Computed values

With PBE, we obtain for InGaAs2 (space group Cm) a cell volume V of 640.2 Å³, a number of formula units Z of 6 and a volume per atom of 26.67 Å³. Calculations on skutterudite Co2Ge3S3 (space group R-3) with r2SCAN yield a cell volume (hexagonal axes) of 1536 Å³, a number of atoms in the cell of 96 and a volume per atom of 16.00 Å³. With PBE+D3(BJ), we obtain for chalcopyrite CdSnAs2 (space group I-42d) a conventional cell volume (16 atoms) of 458.0 Å³. With r2SCAN, we obtain for Cs4NaPbNS3 (space group P-1) a unit cell volume (Z = 4) of 1461 Å³. With MACE-MPA-0 (machine-learned potential), we obtain for LaSn2 (space group Cmmm) a cell volume V of 348.3 Å³, a number of atoms in the cell of 12 and a volume per atom of 29.02 Å³. With r2SCAN+rVV10, we obtain for LiGa(NH2)4 (space group P21/c) a cell volume V of 464.2 Å³, a number of formula units Z of 4 and a volume per atom of 8.290 Å³. With r2SCAN, we obtain for GdCu4Al8 (space group I4/mmm) a unit cell volume of 390.3 Å³, a number of atoms in the cell of 26 and a volume per atom of 15.01 Å³. Calculations on SiO2 (space group P6222) with PBEsol yield a unit-cell volume of 124.2 Å³, a number of atoms in the cell of 9 and a volume per atom of 13.80 Å³. Calculations on HfZrO4 (space group Pmmn) with PBE yield a unit-cell volume of 137.3 Å³, a number of atoms in the cell of 12 and a volume per atom of 11.44 Å³. Calculations on CaAs2O6 (space group C2/m) with PBEsol (remark: doubtful) yield a volume of the conventional unit cell of 267.3 Å³ and a number of atoms in the cell of 18. With PBEsol, we obtain for Zn2Sn2PBi3 (space group C2) a cell volume V (16 atoms) of 490.1 Å³ and a volume per atom of 30.63 Å³. Calculations on TlOs2O4(PO4) (space group I4/mmm) with r2SCAN yield a unit cell volume of 697.9 Å³, a number of atoms in the cell of 48 and a volume per atom of 14.54 Å³. Calculations on NaKHgTe2 (space group P-4m2) with PET-OMAD-S (machine-learned potential) yield a cell volume V (5 atoms) of 181.6 Å³. Calculations on Ga2Al3P5 (space group I-4m2) with GFN1-xTB (tight binding) yield a cell volume (20 atoms) of 436.4 Å³. Calculations on AlGaTa2O8 (space group Cm) with HSE06 yield a unit cell volume of 290.3 Å³ and a number of atoms in the cell of 24. With HSEsol, we obtain for tetragonal AgGaS2 a unit cell volume of 335.2 Å³, a number of atoms in the cell of 16 and a volume per atom of 20.95 Å³.